Computed values

At the RPA+ on r²SCAN's orbitals level, vacancy-mediated oxygen self-diffusion in fluorite-type O2Th (q = +2) (remark: not checked against measurements) shows a hopping barrier ΔEm for the shortest site-to-site jump (2.80 Å) of 0.75 eV.
At the HSE level, bromine diffusing interstitially in diamond-cubic C (q = -1) (remark: r2SCAN's barrier changed by +0.36 eV from the smaller supercell to the larger, so it may not be converged in the cell's size; r2SCAN's value in the smaller cell, where this and the later corrections are taken, differs from the larger cell's by 0.38 eV; not checked against measurements) shows an energy barrier for migration in three dimensions of 5.71 eV.
At the HSE06 on a learned potential's paths level, In migration by the vacancy mechanism in In2Si2O7 [C2/m] (charge: 3, path: the easiest) shows an activation barrier for hopping of 1.95 eV.
At the r²SCAN level, F migration by the vacancy mechanism in Ga2O3 (β-phase, on O's site, paired with a vacancy of O, charge +1) (remark: this method missed its lab check) shows a diffusion barrier along [0 1 0] of 3.37 eV.
According to RPA+ on r²SCAN's orbitals, arsenic diffusing interstitially in zinc blende BN (q = +5) (remark: In r2SCAN a form with the displaced host atom further from the guest, or the host further rearranged, lies up to 1.0 eV below the lowest compact form; this method missed its lab check) has an energy barrier for migration in three dimensions of 7.49 eV.
At the HSE level, Sr migration by the vacancy mechanism in SrF2 (fluorite-type, charge -2) (remark: not checked against measurements) shows a hopping barrier ΔEm for the shortest site-to-site jump (4.09 Å) of 2.17 eV.
According to RPA+ on HSE06's orbitals, gold diffusing interstitially in ordered zinc blende GeSi (q = -1) (remark: HSE06's gap at that k-point is only 0.31 eV in one structure, and the RPA is unsure at small gaps; The program warned of gap_may_close) has an energy barrier for migration in three dimensions of 0.72 eV.
At the RPA+ on HSE06's orbitals level, vacancy-mediated oxygen self-diffusion in bixbyite O3Sc2 (q = +2) (remark: not checked against measurements) shows a barrier height for a single migration step of 2.74 Å (second-shortest distance) of 1.30 eV.
According to r²SCAN, copper diffusing interstitially in SeZn (q = +1) (remark: this method missed its lab check) has an energy barrier for migration in three dimensions of 0.29 eV.
According to r²SCAN+rVV10 on a learned potential's paths, vacancy-mediated magnesium self-diffusion in wurtzite MgSe (ion charge: 2, path: the easiest) has an activation barrier for hopping of 0.76 eV.
According to r²SCAN, the sulfur–vacancy pair moving on the oxygen sublattice in wurtzite BeO (q = +2) has a migration energy barrier Em parallel to the (0 0 1) plane of 2.56 eV, a highest transition-state energy among solute hops of 1.01 eV and an upper-bound migration barrier for 3D percolation of 2.82 eV.
According to r²SCAN, ruthenium diffusing interstitially in zircon-type HfO4Si (q = +2) (remark: At the highest saddle the closed shell isn't the lowest electronic state; If the spin changes on the way, to 2 unpaired electrons, the barrier in r2SCAN could be as low as 1.84 eV; If the spin changes on the way, to 2 unpaired electrons, the barrier in HSE06 could be as low as 1.96 eV) has a migration energy barrier along the [0 0 1] direction of 2.11 eV and an upper-bound migration barrier for 3D percolation of 4.03 eV.
At the r²SCAN level, Sb migration by the vacancy mechanism in SiC [P63mc] (4H, on Si's site, paired with a vacancy of Si, charge -2, unpaired electrons: 1) shows a migration energy along at least the [1 2 0] direction of 2.83 eV, a highest transition-state energy among solute hops of 1.46 eV and an upper-bound migration barrier for 3D percolation of 3.81 eV.
At the RPA+ on r²SCAN's orbitals level, aluminum diffusing interstitially in bixbyite O3Y2 (q = +3) (remark: this method missed its lab check) shows an energy barrier for migration in three dimensions of 1.85 eV.
At the r²SCAN level, silicon diffusing interstitially in ordered zinc blende As2GaIn (q = +2) shows an energy barrier for diffusion within the (0 0 1) plane of 0.77 eV.
At the r²SCAN level, silver diffusing interstitially in bulk 2H-MoS2 (q = +1) (remark: this method missed its lab check) shows an energy barrier for diffusion within the (0 0 1) plane of 0.49 eV.
At the RPA+ on r²SCAN's orbitals level, tantalum diffusing interstitially in monoclinic HfO2 (q = +2, unpaired electrons: 1) (remark: this method missed its lab check) shows a diffusion barrier along [1 0 1] of 2.74 eV.
At the r²SCAN level, beryllium diffusing interstitially in TeZn (q = +2) shows a 3D migration energy barrier Em of 0.72 eV.
At the HSE level, Zn migration by the interstitial mechanism in Ge (diamond-cubic, charge 0) (remark: At the lowest form or the saddle a carrier is only weakly bound, and spreads over much of the supercell) shows an energy barrier for migration in three dimensions of 0.82 eV.
According to RPA+ on HSE06's orbitals, oxygen diffusing interstitially in AlAs (q = 0) (remark: The program warned of excitonic_instability at the lowest form or on the highest hop, so an electronic state may not be the lowest) has an energy barrier for migration in three dimensions of 1.51 eV.
According to HSE, Sc migration by the vacancy mechanism in GaN (wurtzite, on Ga's site, paired with a vacancy of Ga, charge -3) (remark: this method missed its lab check) has an energy barrier for diffusion within the (0 0 1) plane of 2.31 eV.
According to HSE, indium diffusing interstitially in tetragonal OSn (q = +1) has a migration energy barrier Em parallel to the (0 0 1) plane of 0.57 eV.